Computed values

HSE predicts that Na3Lu2Nb3O12 (Ia-3d) has a unit cell volume of 2365 Å³ and a number of atoms in the cell of 160.
r²SCAN+rVV10 gives monoclinic Rb3IBrF (C2/m, #12) a unit-cell volume (Z = 4) of 907.7 Å³.
PET-OMat-S (machine-learned potential) gives Fe2CoPd (P4/mmm) a unit cell volume of 50.70 Å³, a number of atoms in the cell of 4 and a volume per atom of 12.68 Å³.
RPBE gives hexagonal TaNbC2 (P-6, #174) a unit cell volume of 148.8 Å³ and a number of formula units Z of 3.
r²SCAN+rVV10+SOC predicts that orthorhombic Pb2GeSn (Pmm2, #25) has a conventional cell volume of 276.5 Å³ and a number of atoms in the cell of 8.
r²SCAN predicts that rhombohedral LaNiCuGa (R3m, #160) has a unit cell volume (hexagonal axes) of 227.0 Å³ and a number of formula units Z of 3.
r²SCAN predicts that rhombohedral BaMgAgAu (R3m, #160) has a cell volume V (hexagonal axes, Z = 3) of 332.4 Å³.
r²SCAN gives triclinic Ag7MnTiV7O8F32 (P1, #1) a unit cell volume of 724.6 Å³, a number of atoms in the cell of 56 and a volume per atom of 12.94 Å³.
r²SCAN gives monoclinic K2W3Mo3Se6 (Pm, #6) a volume of the unit cell (14 atoms) of 329.8 Å³.
MACE-MPA-0+D3(BJ) (machine-learned potential) predicts that rhombohedral Cd4HgSe5 (R3m, #160) has a unit cell volume (hexagonal axes) of 873.2 Å³, a number of atoms in the cell of 30 and a volume per atom of 29.11 Å³.
r²SCAN gives monoclinic Ac4IrCSeI (C2/m, #12) a unit cell volume (Z = 4) of 1052 Å³ and a volume per atom of 32.87 Å³.
BLYP gives wurtzite aluminum phosphide (P63mc, #186) a unit cell volume (4 atoms) of 86.14 Å³.
r²SCAN gives Ni18AlO38 (R-3) a cell volume V (hexagonal axes, 171 atoms) of 1734 Å³ and a volume per atom of 10.14 Å³.
r²SCAN gives D019 MoRh3 (P63/mmc) a volume of the conventional unit cell of 112.0 Å³ and a number of atoms in the cell of 8.
HSE predicts that tetragonal DySc4 (I4/mmm, #139) (remark: doubtful) has a unit cell volume of 271.2 Å³ and a number of formula units Z of 2.
r²SCAN predicts that hexagonal Hf3ZrC3N (P63mc, #186) has a unit-cell volume of 198.9 Å³ and a number of formula units Z of 2.
r²SCAN+rVV10 predicts that rhombohedral TlIn7S8 (R3m, #160) has a cell volume V (hexagonal axes, Z = 3) of 1271 Å³.
GGA-PBEsol predicts that hexagonal NbSiC2 (P63mc, #186) has a unit cell volume of 97.40 Å³ and a number of atoms in the cell of 8.
MACE-MPA-0 (machine-learned potential) gives tetragonal silver metaborate (AgBO2) (I-42d, #122) a volume of the conventional unit cell (Z = 4) of 152.5 Å³.
MACE-MPA-0 (machine-learned potential) gives tetragonal Sr2HfZrO6 (P4/mbm, #127) a cell volume of 283.6 Å³ and a number of atoms in the cell of 20.
MACE-MPA-0 (machine-learned potential) gives rhombohedral La4HfZr2O12 (R-3, #148) a volume of the unit cell (hexagonal axes, 57 atoms) of 797.1 Å³.
PBE+D3(BJ) predicts that trigonal W4Se5Te3 (P3m1, #156) has a unit cell volume of 257.2 Å³ and a number of formula units Z of 1.
r²SCAN+rVV10 gives Ba2PbO4 (Pbam) a unit cell volume of 246.8 Å³ and a number of atoms in the cell of 14.
SevenNet-l3i5 (machine-learned potential) gives Ga3Al2Bi3Sb2 (C2) a unit cell volume of 647.9 Å³, a number of formula units Z of 2 and a volume per atom of 32.39 Å³.